Simulation summary

## AgHg2GaSe2S2 (space group Fmm2)
r2SCAN+D3(BJ) results
conventional cell volume (32 atoms): 798.7 Å³
volume per atom: 24.96 Å³

## KLiS (space group F-43m, #216)
PET-OMAD-S (machine-learned potential) results
conventional cell volume (12 atoms): 304.4 Å³

## Mn2CoNi4 (space group Imm2)
DFT-PBEsol results
remark: doubtful
conventional cell volume (Z = 2): 147.4 Å³

## Ba2ZnN2 (space group I4/mmm, #139)
r2SCAN+rVV10 results
conventional cell volume (Z = 2): 221.3 Å³
volume per atom: 22.13 Å³

## ordered TaAs0.5P1.5 (space group P1, #1)
DFT-r2SCAN results
conventional cell volume (6 atoms): 98.98 Å³

## HfZr2TiS8 (space group P-4m2)
DFT-r2SCAN results
conventional cell volume (12 atoms): 241.4 Å³

## CaInAsSe (space group R3m, #160)
DFT-r2SCAN results
conventional cell volume (hexagonal axes, 12 atoms): 382.4 Å³

## RbOsO3F3 (space group R3, #146)
DFT-r2SCAN results
conventional cell volume (hexagonal axes): 407.8 Å³
number of atoms in the cell: 24

## Sr2HfNbO6 (space group P4/m)
MACE-MPA-0 (machine-learned potential) results
conventional cell volume: 137.7 Å³
number of formula units Z: 1

## HfTi4MoN6 (space group C2/m, #12)
PET-OMAD-S (machine-learned potential) results
conventional cell volume: 235.0 Å³
number of atoms in the cell: 24

## Ti6W3Co2Ni (space group Cmmm, #65)
vdW-DF2 results
remark: doubtful: the cells may be in different spin or electronic states, so their differences needn't come from the stated change
conventional cell volume (Z = 2): 373.0 Å³

## ordered CdS0.5Se0.5 (space group R-3m, #166)
DFT-PBE results
conventional cell volume (hexagonal axes): 267.2 Å³
number of atoms in the cell: 12

## Rb2MgHgF6 (space group Fm-3m, #225)
DFT-r2SCAN results
conventional cell volume: 627.6 Å³
number of atoms in the cell: 40
volume per atom: 15.69 Å³

## LiNiF2 (space group C2/m, #12)
r2SCAN+U results
conventional cell volume (Z = 4): 166.9 Å³
volume per atom: 10.43 Å³

## Cu2ZnSiTe2S2 (space group C2, #5)
DFT-r2SCAN results
conventional cell volume (Z = 2): 349.6 Å³

## Fe2ZrSi (space group Fm-3m)
DFT-r2SCAN results
conventional cell volume: 204.5 Å³
number of atoms in the cell: 16